When NdBr3 (neodymium(III) bromide) (space group Cmcm) (at 300 K) is calculated with r2SCAN+rVV10, the median heat-carrier speed in the most thermally conductive direction is 1.6 km s⁻¹ and the median relaxation time of heat-carrying phonons along the highest-κ direction is 8.1 ps.
When AsSeSi (space group Pnna) (at 600 K) is calculated with r2SCAN+rVV10, the median group velocity of heat-carrying phonons along the direction of lowest thermal conductivity is 1.3 km s⁻¹ and the median lifetime of heat-carrying phonons along the direction of lowest thermal conductivity is 27 ps.
When BiMg3Sb (space group P21/m) (at 300 K) is calculated with r2SCAN+rVV10, the median group velocity of heat-carrying phonons along the direction of lowest thermal conductivity is 1.1 km s⁻¹ and the median lifetime of heat-carrying phonons along the direction of lowest thermal conductivity is 44 ps.
When AgPtO2 (space group P2/m) (at 300 K) is calculated with r2SCAN, the median group velocity of heat-carrying phonons along the direction of lowest thermal conductivity is 1.2 km s⁻¹ and the median lifetime of heat-carrying phonons along the direction of lowest thermal conductivity is 5.4 ps.